- barium lutetium indium oxide Ba2LuInO5 in Cm: SevenNet-l3i5+D3(BJ) (machine-learned potential) unit cell volume (18 atoms) 317.0 Å³
- scandium monosilicide in Pmma: r2SCAN meta-GGA unit cell volume (12 atoms) 227.6 Å³
- lead zirconium titanium oxide Pb3Zr2TiO12 in P2/c: r²SCAN+rVV10 unit cell volume (36 atoms) 446.8 Å³, volume per atom 12.41 Å³
- cadmium zinc sulfide CdZnS2 in P3m1: Stillinger-Weber (force field) cell volume 88.62 Å³, number of formula units Z 1, volume per atom 22.16 Å³
- ZrSi2N4 in R3m: GGA-PBEsol volume of the conventional unit cell (hexagonal axes) 432.9 Å³, number of formula units Z 6
- HfZr3V2Re6 in P3m1: GGA-PBE volume of the conventional unit cell 206.9 Å³, number of formula units Z 1, volume per atom 17.24 Å³
- Hf-Ir-Pt compound Hf4IrPt3 in Pmm2: r2SCAN meta-GGA unit-cell volume (8 atoms) 147.8 Å³
- Al4As3Sb in Cm: GFN1-xTB (tight binding) unit cell volume (16 atoms) 357.0 Å³, volume per atom 22.32 Å³
- calcium tin nitride CaSnN2 in Pna21: HSE06 hybrid DFT unit cell volume (16 atoms) 262.9 Å³
- LuAl3C3 in P63/mmc: r²SCAN+D3 unit cell volume 167.4 Å³, number of formula units Z 2
- barium nickel zinc silicide Ba16NiZn2Si29 in Pmm2: r²SCAN+rVV10 unit cell volume 1195 Å³, number of formula units Z 1, volume per atom 24.90 Å³
- indium aluminum phosphide InAlP2 in P-4m2: GGA-PBE unit cell volume 93.71 Å³, number of formula units Z 1
- Cu2RhSiTe4 in I-42m: HSE06 hybrid DFT conventional cell volume (16 atoms) 423.5 Å³, volume per atom 26.47 Å³
- Ba4PbP in P4/mmm: HSE06 hybrid DFT unit cell volume 262.2 Å³, number of formula units Z 1
- ruthenium lithium oxide RuLiO3 in Pmmm: GGA-PBEsol unit cell volume 55.91 Å³, number of atoms in the cell 5, volume per atom 11.18 Å³
- zirconium cobalt germanide ZrCo2Ge in Immm: HSE06 hybrid DFT cell volume (8 atoms) 111.2 Å³
- AgBiSF2 in Cmcm: r2SCAN meta-GGA unit cell volume (20 atoms) 394.2 Å³, volume per atom 19.71 Å³
- Pt-Ga-Al compound PtGaAl in F-43m: r2SCAN meta-GGA cell volume V (12 atoms) 206.9 Å³
- rock-salt strontium sulphide: GGA-PBE unit cell volume (8 atoms) 221.6 Å³
- Ge9SnSi2 in Cm: r2SCAN meta-GGA unit cell volume 556.6 Å³, number of formula units Z 2
- Ag-Cu compound Ag8Cu in P-3m1: GFN1-xTB (tight binding) volume of the unit cell 165.7 Å³, number of atoms in the cell 9
- lead sesquioxide in Cmcm: PET-MAD-S 1.6 (machine-learned potential) unit cell volume (20 atoms) 307.6 Å³
- PtCu2 in P-3m1: PET-OMAD-S (machine-learned potential) cell volume V 38.48 Å³, number of formula units Z 1
- KAuCl4 in C2/c: PET-OMAD-S+D3(BJ) (machine-learned potential) volume of the conventional unit cell (24 atoms) 599.9 Å³
- ScAlBN3 in P3m1: AM05 volume of the unit cell (6 atoms) 60.75 Å³, volume per atom 10.12 Å³
- indium gallium selenide InGaSe3 in R32: r²SCAN+D3(BJ)-ATM volume of the unit cell (hexagonal axes, Z = 6) 701.8 Å³, volume per atom 23.39 Å³
- Na2CdSTe in P3m1: rVV10 unit cell volume (5 atoms) 133.7 Å³, volume per atom 26.75 Å³
- In2Ga3N2As3 in Imm2: PET-MAD-S 1.6 (machine-learned potential) conventional cell volume 389.7 Å³, number of formula units Z 2, volume per atom 19.49 Å³
- titanium zinc nitride Ti3Zn3N in Fd-3m: r2SCAN meta-GGA conventional cell volume (112 atoms) 1482 Å³
- lithium beryllium arsenide LiBeAs in P63mc: GGA-PBEsol cell volume V (Z = 2) 79.12 Å³, volume per atom 13.19 Å³
- lithium calcium aluminum fluoride in P-31m: PET-MAD-S 1.6+D3(BJ) (machine-learned potential) unit cell volume (18 atoms) 209.9 Å³, volume per atom 11.66 Å³
- Pd-Cu-Au-Zn compound Pd2CuAuZn in Cmcm: r2SCAN meta-GGA unit cell volume 288.9 Å³, number of formula units Z 4, volume per atom 14.45 Å³